{"formula": "Ti8NbMo2", "sg": "C2/m", "xc": "DFT (r2SCAN)", "E_hull [meV per atom]": 52, "E_coh per atom [eV per atom]": 5.01, "DOS at EF [per eV per atom]": 1.35, "bare electronic specific heat coefficient γ [mJ/(mol K²)]": 34.9, "density [g/cm3]": 5.97}
{"formula": "Ga4Ir5Nb", "sg": "P4/mmm, #123", "xc": "DFT (r2SCAN)", "E_hull [meV per atom]": 70, "E_coh per atom [eV per atom]": 5.85, "DOS at EF [per eV per atom]": 0.24, "bare electronic specific heat coefficient γ [mJ/(mol K²)]": 5.6, "density [g/cm3]": 15.57, "formation energy with SOC [eV per atom]": -0.485}
{"formula": "La8Sb5Si", "sg": "I-4, #82", "xc": "r²SCAN+rVV10", "E_hull [meV per atom]": 12, "E_coh per atom [eV per atom]": 5.00, "DOS at EF [per eV per atom]": 1.08, "bare electronic specific heat coefficient γ [mJ/(mol K²)]": 35.6, "density [g/cm3]": 6.53, "formation energy with SOC [eV per atom]": -1.245}
{"formula": "RhTe2Zr", "sg": "P2_1/c, #14", "xc": "r²SCAN+rVV10", "E_hull [meV per atom]": 70, "E_coh per atom [eV per atom]": 5.00, "DOS at EF [per eV per atom]": 0.69, "bare electronic specific heat coefficient γ [mJ/(mol K²)]": 6.48, "density [g/cm3]": 7.32, "formation energy with SOC [eV per atom]": -0.794}
{"formula": "Al4CoNd", "sg": "Pmma, #51", "xc": "DFT (r2SCAN)", "E_hull [meV per atom]": 0.0, "DOS at EF [per eV per atom]": 0.25, "bare electronic specific heat coefficient γ [mJ/(mol K²)]": 3.54, "density [g/cm3]": 4.91}
{"formula": "MgSe2Y", "sg": "R3m, #160", "xc": "DFT (r2SCAN)", "E_hull [meV per atom]": 72, "E_coh per atom [eV per atom]": 4.42, "DOS at EF [per eV per atom]": 0.08, "bare electronic specific heat coefficient γ [mJ/(mol K²)]": 0.80, "density [g/cm3]": 4.99}
{"formula": "Pd6AgAu", "sg": "P4/mmm", "xc": "DFT (r2SCAN)", "E_hull [meV per atom]": 9, "E_coh per atom [eV per atom]": 3.90, "DOS at EF [per eV per atom]": 1.00, "bare electronic specific heat coefficient γ [mJ/(mol K²)]": 18.80, "density [g/cm3]": 12.63, "formation energy with SOC [eV per atom]": -0.047}
{"formula": "ordered MnI2.5Cl0.5", "sg": "Pm, #6", "xc": "r²SCAN+U+rVV10", "E_hull [meV per atom]": 156, "DOS at EF [per eV per atom]": 0.26, "bare electronic specific heat coefficient γ [mJ/(mol K²)]": 2.44, "density [g/cm3]": 4.76, "formation energy with SOC [eV per atom]": -0.626}
{"formula": "MgPd5Se", "sg": "P4/mmm, #123", "xc": "DFT (r2SCAN)", "E_hull [meV per atom]": 0.0, "E_coh per atom [eV per atom]": 3.97, "DOS at EF [per eV per atom]": 0.35, "bare electronic specific heat coefficient γ [mJ/(mol K²)]": 5.67, "density [g/cm3]": 9.44}
{"formula": "Ge3PS4Sc8", "sg": "R-3m, #166", "xc": "DFT (r2SCAN)", "E_hull [meV per atom]": 13, "E_coh per atom [eV per atom]": 5.33, "DOS at EF [per eV per atom]": 0.20, "bare electronic specific heat coefficient γ [mJ/(mol K²)]": 7.5, "density [g/cm3]": 3.98}
{"formula": "SrPt3Ge", "sg": "Cmcm", "xc": "DFT (r2SCAN)", "E_hull [meV per atom]": 0.0, "E_coh per atom [eV per atom]": 5.37, "DOS at EF [per eV per atom]": 0.21, "bare electronic specific heat coefficient γ [mJ/(mol K²)]": 2.50, "density [g/cm3]": 12.79, "formation energy with SOC [eV per atom]": -0.783}
{"formula": "Al4BaPd", "sg": "Pmma, #51", "xc": "DFT (r2SCAN)", "E_hull [meV per atom]": 32, "E_coh per atom [eV per atom]": 3.90, "DOS at EF [per eV per atom]": 0.26, "bare electronic specific heat coefficient γ [mJ/(mol K²)]": 3.72, "density [g/cm3]": 4.43}